## Mo3Te2S4 in P3m1
r2SCAN + spin-orbit coupling results
remark: The undoped crystal's own electrons and holes change the coefficient by 10 μV/K or more up to 10²⁰ per cm³ at 300 K, up to 10²¹ at 600 K and up to 10²¹ at 900 K, and the second set's often at heavier doping and lower temperature too. Those values, of which some even have their sign reversed, hang on the overlap, and on giving electrons and holes the same relaxation time. r2SCAN can close a real gap. HSE06 gives these bands no gap
intrinsic S at 300 K: 10 uV/K
intrinsic S at 600 K: 0 uV/K
intrinsic S at 900 K: -9 uV/K

## CuAu-ordered Ga0.5Al0.5As
HSE06 + spin-orbit coupling results
Seebeck coefficient along a at zero doping and T = 900 K: -482 uV/K
intrinsic c-axis thermopower at 900 K: -392 uV/K

## PdPtS2 in Pmmm
HSE06 + spin-orbit coupling results
intrinsic S at 600 K: -214 uV/K
intrinsic S at 900 K: -138 uV/K

## TiCoRuAl in F-43m
r2SCAN + spin-orbit coupling results
remark: The undoped crystal's own electrons and holes change the coefficient by 10 μV/K or more up to 10¹⁹ per cm³ at 300 K, up to 10²⁰ at 600 K and up to 10²⁰ at 900 K, and the second set's often at heavier doping and lower temperature too. Those values hang on the gap, and on giving electrons and holes the same relaxation time. HSE06 gives these bands a gap of 0.80 eV
intrinsic S at 300 K: -12 uV/K
intrinsic S at 600 K: 3 uV/K
intrinsic S at 900 K: 13 uV/K

## Y3In3TiS8 in R-3m
r2SCAN + spin-orbit coupling results
remark: The undoped crystal's own electrons and holes change the coefficient by 10 μV/K or more up to 10¹⁹ per cm³ at 300 K, up to 10¹⁹ at 600 K and up to 10²⁰ at 900 K, and the second set's often at heavier doping and lower temperature too. Those values hang on the gap, and on giving electrons and holes the same relaxation time. r2SCAN usually makes a gap too narrow. HSE06 gives these bands a gap of 0.30 eV
Seebeck coefficient along a at zero doping and T = 300 K: -39 uV/K
Seebeck coefficient along a at zero doping and T = 600 K: -21 uV/K
Seebeck coefficient along a at zero doping and T = 900 K: 7 uV/K
intrinsic c-axis thermopower at 300 K: 148 uV/K
intrinsic c-axis thermopower at 600 K: 136 uV/K
intrinsic c-axis thermopower at 900 K: 123 uV/K

## Ge2TeS in P21/m
r2SCAN + spin-orbit coupling results
remark: The undoped crystal's own electrons and holes change the coefficient by 10 μV/K or more up to 10¹⁸ per cm³ at 600 K and up to 10¹⁹ at 900 K, and the second set's often at heavier doping and lower temperature too. Those values hang on the gap, and on giving electrons and holes the same relaxation time. r2SCAN usually makes a gap too narrow. HSE06 gives these bands a gap of 0.83 eV
intrinsic S at 300 K: 299 uV/K
intrinsic S at 600 K: 194 uV/K
intrinsic S at 900 K: 142 uV/K

## YB4 in P4/mbm
HSE06 + spin-orbit coupling results
intrinsic S at 300 K: 2 uV/K
intrinsic S at 600 K: 3 uV/K
intrinsic S at 900 K: 3 uV/K

## Sr4SbNTe in Cmcm
HSE06 + spin-orbit coupling results
intrinsic S at 600 K: -222 uV/K
intrinsic S at 900 K: -169 uV/K

## magnesium sesquicarbide (Mg2C3) in C2/m
r2SCAN + spin-orbit coupling results
Seebeck coefficient S of the undoped material in its most conductive direction at 900 K: -523 uV/K
intrinsic Seebeck coefficient along the second most conductive axis at 900 K: -498 uV/K
zero-doping Seebeck coefficient at 900 K in the third most conductive principal direction: -374 uV/K

## AgAlTeS in I212121
r2SCAN + spin-orbit coupling results
Seebeck coefficient along a at zero doping and T = 900 K: -450 uV/K
intrinsic Seebeck coefficient along the b axis at 900 K: -618 uV/K
intrinsic c-axis thermopower at 900 K: -652 uV/K

## cadmium oxide (CdO) in R3m
r2SCAN + spin-orbit coupling results
remark: The undoped crystal's own electrons and holes change the coefficient by 10 μV/K or more up to 10¹⁹ per cm³ at 300 K, up to 10²⁰ at 600 K and up to 10²⁰ at 900 K, and the second set's often at heavier doping and lower temperature too. Those values, of which some even have their sign reversed, hang on the gap, and on giving electrons and holes the same relaxation time. r2SCAN usually makes a gap too narrow. HSE06 gives these bands a gap of 1.05 eV
intrinsic S at 300 K: -159 uV/K
intrinsic S at 600 K: -111 uV/K
intrinsic S at 900 K: -97 uV/K

## Ag2ZnSnTe2S2 in Fmm2
r2SCAN + spin-orbit coupling results
remark: The undoped crystal's own electrons and holes change the coefficient by 10 μV/K or more up to 10²⁰ per cm³ at 300 K, up to 10²⁰ at 600 K and up to 10²⁰ at 900 K, and the second set's often at heavier doping and lower temperature too. Those values hang on the overlap, and on giving electrons and holes the same relaxation time. r2SCAN can close a real gap. HSE06 gives these bands a gap of 0.24 eV
intrinsic S at 300 K: 15 uV/K
intrinsic S at 600 K: 10 uV/K
intrinsic S at 900 K: 8 uV/K

## zirconium tritelluride (ZrTe3) in P21/m
HSE06 + spin-orbit coupling results
Seebeck coefficient S of the undoped material in its most conductive direction at 300 K: -27 uV/K
Seebeck coefficient S of the undoped material in its most conductive direction at 600 K: -51 uV/K
Seebeck coefficient S of the undoped material in its most conductive direction at 900 K: -68 uV/K
intrinsic Seebeck coefficient along the second most conductive axis at 300 K: 6 uV/K
intrinsic Seebeck coefficient along the second most conductive axis at 600 K: 17 uV/K
intrinsic Seebeck coefficient along the second most conductive axis at 900 K: 30 uV/K

## Rb2SiAs2 in Ibam
HSE06 + spin-orbit coupling results
intrinsic S at 900 K: -168 uV/K

## MgBe2P2 in P-3m1
r2SCAN + spin-orbit coupling results
remark: The undoped crystal's own electrons and holes change the coefficient by 10 μV/K or more up to 10¹⁸ per cm³ at 900 K, and the second set's often at heavier doping and lower temperature too. Those values hang on the gap, and on giving electrons and holes the same relaxation time. r2SCAN usually makes a gap too narrow. HSE06 gives these bands a gap of 1.26 eV
Seebeck coefficient along a at zero doping and T = 600 K: -122 uV/K
Seebeck coefficient along a at zero doping and T = 900 K: -63 uV/K
intrinsic c-axis thermopower at 600 K: -717 uV/K
intrinsic c-axis thermopower at 900 K: -517 uV/K

## TlCuHfSe3 in Cmcm
r2SCAN + spin-orbit coupling results
remark: The undoped crystal's own electrons and holes change the coefficient by 10 μV/K or more up to 10¹⁸ per cm³ at 600 K and up to 10¹⁹ at 900 K, and the second set's often at heavier doping and lower temperature too. Those values hang on the gap, and on giving electrons and holes the same relaxation time. r2SCAN usually makes a gap too narrow. HSE06 gives these bands a gap of 1.19 eV
intrinsic S at 900 K: -17 uV/K

## Hg2CdTe2S in Cmc21
r2SCAN + spin-orbit coupling results
remark: The undoped crystal's own electrons and holes change the coefficient by 10 μV/K or more up to 10¹⁸ per cm³ at 300 K, up to 10¹⁹ at 600 K and up to 10²⁰ at 900 K, and the second set's often at heavier doping and lower temperature too. Those values, of which some even have their sign reversed, hang on the gap, and on giving electrons and holes the same relaxation time. r2SCAN usually makes a gap too narrow. HSE06 gives these bands a gap of 0.47 eV
intrinsic S at 300 K: -151 uV/K
intrinsic S at 600 K: -113 uV/K
intrinsic S at 900 K: -102 uV/K

## Bi3In5S12 in C2/m
r2SCAN + spin-orbit coupling results
Seebeck coefficient S of the undoped material in its most conductive direction at 900 K: -662 uV/K
intrinsic Seebeck coefficient along the second most conductive axis at 900 K: -40 uV/K
zero-doping Seebeck coefficient at 900 K in the third most conductive principal direction: -378 uV/K

## layered hexagonal MgMoN2
HSE06 + spin-orbit coupling results
intrinsic c-axis thermopower at 900 K: 786 uV/K

## HfRh3B in Pm-3m
r2SCAN + spin-orbit coupling results
remark: The undoped crystal's own electrons and holes change the coefficient by 10 μV/K or more up to 10²⁰ per cm³ at 300 K, up to 10²¹ at 600 K and up to 10²¹ at 900 K, and the second set's often at heavier doping and lower temperature too. Those values, of which some even have their sign reversed, hang on the gap, and on giving electrons and holes the same relaxation time. r2SCAN usually makes a gap too narrow. HSE06 gives these bands a gap of 0.11 eV
intrinsic S at 300 K: 0 uV/K
intrinsic S at 600 K: -13 uV/K
intrinsic S at 900 K: -20 uV/K

## Pb6Se5 in C2/m
HSE06 + spin-orbit coupling results
zero-doping Seebeck coefficient at 300 K in the third most conductive principal direction: -69 uV/K
zero-doping Seebeck coefficient at 600 K in the third most conductive principal direction: -97 uV/K
zero-doping Seebeck coefficient at 900 K in the third most conductive principal direction: -101 uV/K

## Zn2GaO2N in Cmc21
r2SCAN + spin-orbit coupling results
Seebeck coefficient along a at zero doping and T = 900 K: -731 uV/K
intrinsic Seebeck coefficient along the b axis at 900 K: -742 uV/K
intrinsic c-axis thermopower at 900 K: -738 uV/K

## carbon (C) in R-3m
HSE06 + spin-orbit coupling results
intrinsic S at 300 K: -5 uV/K
intrinsic S at 600 K: -4 uV/K
intrinsic S at 900 K: -2 uV/K

## Cu3AuS2 in P1
r2SCAN + spin-orbit coupling results
remark: The undoped crystal's own electrons and holes change the coefficient by 10 μV/K or more up to 10¹⁸ per cm³ at 600 K and up to 10¹⁹ at 900 K, and the second set's often at heavier doping and lower temperature too. Those values, of which some even have their sign reversed, hang on the gap, and on giving electrons and holes the same relaxation time. r2SCAN usually makes a gap too narrow. HSE06 gives these bands a gap of 1.12 eV
zero-doping Seebeck coefficient at 300 K in the third most conductive principal direction: 272 uV/K
zero-doping Seebeck coefficient at 600 K in the third most conductive principal direction: 23 uV/K
zero-doping Seebeck coefficient at 900 K in the third most conductive principal direction: -43 uV/K

## Ca2Pd2Ge in Fdd2
HSE06 + spin-orbit coupling results
Seebeck coefficient along a at zero doping and T = 300 K: -8 uV/K
Seebeck coefficient along a at zero doping and T = 600 K: 11 uV/K
Seebeck coefficient along a at zero doping and T = 900 K: 19 uV/K
intrinsic Seebeck coefficient along the b axis at 300 K: -12 uV/K
intrinsic Seebeck coefficient along the b axis at 600 K: -6 uV/K
intrinsic Seebeck coefficient along the b axis at 900 K: 2 uV/K